[PBEsol] Au4CuIn5 (P3m1): unit cell volume (Z = 1) = 221.7 Å³
[r2SCAN] BaCd2N2 (P-3m1): volume of the unit cell = 90.00 Å³, number of atoms in the cell = 5, volume per atom = 18.00 Å³
[B3PW91] MgHg2Se3 (Cm): unit cell volume = 688.9 Å³, number of atoms in the cell = 24, volume per atom = 28.71 Å³
[r2SCAN+rVV10] stannous oxalate (SnC2O4) (#15): cell volume V (Z = 4) = 373.2 Å³, volume per atom = 13.33 Å³